First-principles data

compound	space group	method	result
Zr2TaRu5B2	P4/mbm	r2SCAN	quadrupole coupling size (Ta) 213 MHz; highest NQR line (Ta) 45.7 MHz; field gradient Vzz (B) 0.02 ×10²¹ V/m²
RbCuSe4	P212121	r2SCAN+rVV10	quadrupole coupling size (Cu) 12.8 MHz; highest NQR line (Cu) 6.65 MHz
TaNbPdPt	P4mm	r2SCAN	quadrupole coupling size (Nb) 10.6 MHz; highest NQR line (Nb) 1.77 MHz; field gradient Vzz (Pd) -6.26 ×10²¹ V/m²; field gradient's asymmetry (Pd) 0.00; quadrupole coupling size (Pd) 99.9 MHz; highest NQR line (Pd) 30.0 MHz
tetragonal Sc2ZnSn	P4/mmm	r2SCAN	quadrupole coupling size (Zn) 16.8 MHz; highest NQR line (Zn) 5.04 MHz; field gradient Vzz (Sn) -13.4 ×10²¹ V/m²; field gradient's asymmetry (Sn) 0.00
tetragonal CuCrAsO6	P4_2nm	r2SCAN+U	quadrupole coupling size (Cr) 30.8 MHz; highest NQR line (Cr) 15.4 MHz; field gradient Vzz (As) 1.21 ×10²¹ V/m²; field gradient's asymmetry (As) 0.95; quadrupole coupling size (As) 9.08 MHz; highest NQR line (As) 5.18 MHz
tetragonal Sr2Pd4Ge3Bi	P-4m2	r2SCAN	quadrupole coupling size (Bi) 493 MHz; highest NQR line (Bi) 82.1 MHz
tetragonal SrRuRhB2	I-4m2	r2SCAN	quadrupole coupling size (B) 1.57 MHz; highest NQR line (B) 0.794 MHz
Rb2TiHF7	P21/m	r2SCAN	quadrupole coupling size (H) 0.212 MHz; highest NQR line (H) 0.159 MHz
hexagonal TiTaCAs	P-6m2	r2SCAN	quadrupole coupling size (Ta) 68.1 MHz; highest NQR line (Ta) 14.6 MHz; field gradient Vzz (C) 0.18 ×10²¹ V/m²; field gradient's asymmetry (C) 0.00
HfV4In	F-43m	r2SCAN	quadrupole coupling size (V) 4.08 MHz; highest NQR line (V) 0.873 MHz; field gradient Vzz (In) -0.38 ×10²¹ V/m²; field gradient's asymmetry (In) 0.00; quadrupole coupling size (In) 7.07 MHz; highest NQR line (In) 1.18 MHz
orthorhombic SrTaO2N	Pmn2_1	r2SCAN	quadrupole coupling size (N) 1.48 MHz; highest NQR line (N) 1.25 MHz
monoclinic Ba6OSe3S2	C2/m	r2SCAN+rVV10	quadrupole coupling size (S) 1.07 MHz; highest NQR line (S) 0.554 MHz
Ca2MgPd4Sn3	P-4m2	r2SCAN	quadrupole coupling size (Mg) 2.98 MHz; highest NQR line (Mg) 0.895 MHz
SrCaPd5Ge2	P4/mmm	r2SCAN	quadrupole coupling size (Ca) 2.06 MHz; highest NQR line (Ca) 0.440 MHz; field gradient Vzz (Ge) 4.61 ×10²¹ V/m²; field gradient's asymmetry (Ge) 0.00; quadrupole coupling size (Ge) 21.8 MHz; highest NQR line (Ge) 3.64 MHz
tetragonal YRh2Ge2	I4/mmm	r2SCAN	quadrupole coupling size (Ge) 18.0 MHz; highest NQR line (Ge) 3.00 MHz
LaZrS3	Pnma	r2SCAN	quadrupole coupling size (Zr) 21.0 MHz; highest NQR line (Zr) 6.28 MHz
monoclinic LiSrHoSe3	C2/m	r2SCAN+rVV10	quadrupole coupling size (Sr) 22.6 MHz; highest NQR line (Sr) 3.77 MHz
tetragonal ordered CoIn0.5Ga0.5	P4/mmm	r2SCAN	quadrupole coupling size (In) 11.9 MHz; highest NQR line (In) 1.95 MHz; field gradient Vzz (Ga) -1.29 ×10²¹ V/m²; field gradient's asymmetry (Ga) 0.02; quadrupole coupling size (Ga) 5.33 MHz; highest NQR line (Ga) 2.66 MHz
orthorhombic BaLaCuS3	Pnma	r2SCAN+rVV10	quadrupole coupling size (La) 32.1 MHz; highest NQR line (La) 6.83 MHz; field gradient Vzz (Cu) -1.50 ×10²¹ V/m²; field gradient's asymmetry (Cu) 0.32; quadrupole coupling size (Cu) 7.97 MHz; highest NQR line (Cu) 4.05 MHz
triclinic KGeSe3	P-1	r2SCAN+rVV10	quadrupole coupling size (Ge) 36.5 MHz; highest NQR line (Ge) 6.00 MHz
tetragonal Ba2Pd3Ga4Ge	P-4m2	r2SCAN	quadrupole coupling size (Ge) 53.7 MHz; highest NQR line (Ge) 8.95 MHz
monoclinic In2ThBr6	C2/c	r2SCAN+rVV10	quadrupole coupling size (Th) 1454 MHz; highest NQR line (Th) 398 MHz
tetragonal V4MoAl	P4/mmm	r2SCAN	quadrupole coupling size (Al) 4.55 MHz; highest NQR line (Al) 1.37 MHz
BaZnPF	P4/nmm	r2SCAN	quadrupole coupling size (Zn) 0.098 MHz; highest NQR line (Zn) 0.030 MHz; field gradient Vzz (P) -1.42 ×10²¹ V/m²; field gradient's asymmetry (P) 0.00; field gradient Vzz (F) 1.24 ×10²¹ V/m²; field gradient's asymmetry (F) 0.00